Task: estimate the DFT-HSE06 result for tetragonal Pt4Si (I4/m, tetragonal).
Answer: cell volume V 151.4 Å³ and number of atoms in the cell 10

Q: What does DFT-r2SCAN give for tetragonal GaMg4Ba2Si3 (P-4m2, tetragonal)?
A: The unit cell volume (Z = 1) is 245.6 Å³ and the volume per atom is 24.56 Å³.

Task: estimate the r2SCAN+rVV10 result for monoclinic YSr3O4 (C2/m, monoclinic).
Answer: unit cell volume (Z = 2) 253.9 Å³

Task: estimate the DFT-r2SCAN result for orthorhombic InVTi2 (Cmcm, orthorhombic).
Answer: conventional cell volume (16 atoms) 281.8 Å³

Task: estimate the optPBE-vdW result for monoclinic In4N2PAs (Cm, monoclinic).
Answer: conventional cell volume (16 atoms) 350.4 Å³

Q: What does DFT-r2SCAN give for tetragonal Mn5Nb4Hf (P4/mmm, tetragonal)?
A: The conventional cell volume is 144.4 Å³ and the number of formula units Z is 1.

Q: What does DFT-r2SCAN give for hexagonal InZr4C3 (P63/mmc, hexagonal)?
A: The unit cell volume (Z = 2) is 252.2 Å³ and the volume per atom is 15.76 Å³.

Q: What does DFT-r2SCAN give for tetragonal CuMnSrAs2 (I-4m2, tetragonal)?
A: The volume of the conventional unit cell (10 atoms) is 205.8 Å³ and the volume per atom is 20.58 Å³.

Q: What does DFT-r2SCAN give for cubic CaSr6Ba (Pm-3, cubic)?
A: The cell volume is 448.6 Å³, the number of formula units Z is 1 and the volume per atom is 56.07 Å³.

Task: estimate the PET-OMAD-S (machine-learned potential) result for tetragonal Sc2AsSe (P4/mmm, tetragonal).
Answer: volume of the conventional unit cell (4 atoms) 78.75 Å³

Q: What does DFT-r2SCAN give for InTa2S4 (Imm2)?
A: The volume of the conventional unit cell is 310.2 Å³, the number of formula units Z is 2 and the volume per atom is 22.16 Å³.

Task: estimate the DFT-r2SCAN result for hexagonal PbAgLa (P63mc, hexagonal).
Answer: cell volume V (6 atoms) 165.5 Å³

Task: estimate the DFT-PBEsol result for orthorhombic CoAuSe2 (Amm2, orthorhombic).
Answer: volume of the conventional unit cell 503.2 Å³ and number of formula units Z 6

Task: estimate the MACE-MPA-0 (machine-learned potential) result for orthorhombic Al3PtNi2 (Cmmm, orthorhombic).
Answer: unit cell volume 155.7 Å³ and number of atoms in the cell 12

Q: What does r2SCANh give for cubic ZnY2O4 (Fd-3m, cubic)?
A: The cell volume is 791.3 Å³ and the number of atoms in the cell is 56.

Q: What does r2SCAN+rVV10 give for orthorhombic TcBr3 (Pmmn, orthorhombic)?
A: The cell volume V is 435.2 Å³ and the number of atoms in the cell is 16.

Q: What does SevenNet-l3i5 (machine-learned potential) give for rhombohedral TiNb2Hf2C5 (R3m, rhombohedral)?
A: The volume of the conventional unit cell (hexagonal axes, Z = 3) is 348.4 Å³ and the volume per atom is 11.61 Å³.

Task: estimate the r2SCAN+rVV10 result for CIn4Cl6O (R3m).
Answer: unit-cell volume (hexagonal axes, 36 atoms) 1063 Å³ and volume per atom 29.52 Å³

Task: estimate the PBE+D3(BJ) result for tetragonal AlInCu2S4 (I-4, tetragonal).
Answer: unit-cell volume 315.9 Å³ and number of formula units Z 2

Q: What does r2SCAN+rVV10 give for orthorhombic In4PdLa (Cmcm, orthorhombic)?
A: The unit cell volume (24 atoms) is 569.2 Å³.

Task: estimate the DFT-r2SCAN result for pyrochlore Ca2Sb2O7.
Answer: volume of the conventional unit cell (Z = 8) 1107 Å³

Task: estimate the optB86b-vdW result for SbSBr (Pnma).
Answer: unit cell volume 319.6 Å³ and number of atoms in the cell 12

Q: What does DFT-PBEsol give for SrAuZnSi2 (F222)?
A: The unit-cell volume is 375.5 Å³ and the number of atoms in the cell is 20.

Task: estimate the DFT-r2SCAN result for tetragonal CuZrGeAs (P4/nmm, tetragonal).
Answer: unit cell volume 133.2 Å³ and number of formula units Z 2

Task: estimate the SG4 result for tetragonal Ga4N2PAs (I-42m, tetragonal).
Answer: unit-cell volume (16 atoms) 252.5 Å³

Task: estimate the DFT-PBEsol result for tetragonal Co2RhFe (P4/mmm, tetragonal).
Answer: unit-cell volume (4 atoms) 45.88 Å³ and volume per atom 11.47 Å³

Task: estimate the r2SCAN+D3(BJ)-ATM+SOC result for orthorhombic Cu2GeSTe2 (Imm2, orthorhombic).
Answer: unit cell volume 281.5 Å³ and number of formula units Z 2

Q: What does DFT-r2SCAN give for hexagonal AlGaBa (P-6m2, hexagonal)?
A: The cell volume V (Z = 1) is 89.55 Å³ and the volume per atom is 29.85 Å³.

Q: What does DFT-r2SCAN give for orthorhombic NiMgO3 (Pnma, orthorhombic)?
A: The cell volume is 175.4 Å³, the number of formula units Z is 4 and the volume per atom is 8.768 Å³.

Task: estimate the r2SCAN+rVV10 result for monoclinic PdLa2S5 (P21, monoclinic).
Answer: volume of the conventional unit cell (Z = 2) 346.2 Å³

Q: What does r2SCAN0 give for monoclinic Mg15AgSi8O32 (C2/m, monoclinic)?
A: The unit cell volume (Z = 2) is 1044 Å³ and the volume per atom is 9.320 Å³.

Q: What does SevenNet-0 (machine-learned potential) give for rutile VO2?
A: The cell volume V (6 atoms) is 62.30 Å³ and the volume per atom is 10.38 Å³.